DFT results

| Formula | Space group | Theory | Result |
|---|---|---|---|
| PbGe2Se3 | Ama2 | r²SCAN+rVV10 | unit cell volume 607.7 Å³; number of formula units Z 4; volume per atom 25.32 Å³ |
| MgNi2In | P6_3/mmc | DFT-LDA | conventional cell volume (8 atoms) 114.9 Å³ |
| Nb2Al3Pt3 | Pmmn | r2SCAN meta-GGA | volume of the unit cell 251.0 Å³; number of atoms in the cell 16 |
| Ag2PdCl4 | Cmce | r²SCAN+rVV10 | volume of the unit cell (28 atoms) 639.2 Å³ |
| TiP | P6_3/mmc | r2SCAN meta-GGA | cell volume V 123.7 Å³; number of formula units Z 4 |
| Heusler MnNi2Sb | - | PET-OMat-S (machine-learned potential) | volume of the unit cell 221.6 Å³; number of formula units Z 4 |
| Y3Ir2Ge4 | C2/m | r2SCAN meta-GGA | cell volume V 359.5 Å³; number of atoms in the cell 18; volume per atom 19.97 Å³ |
| Tl7Sc9O24 | P-1 | r2SCAN meta-GGA | cell volume (40 atoms) 527.6 Å³ |